Calculated properties

Crystal & Space group & System & Functional & Surface energy [J/m2] \\
\hline
Cu$_{2}$Te$_{3}$ & C2/m & (112) surface plane & rev-vdW-DF2 & 0.4 \\
rubidium calcium bromide & Pnma & (001) surface plane, terminated by 2 Br over Br & r2SCAN+rVV10 & 0.3 \\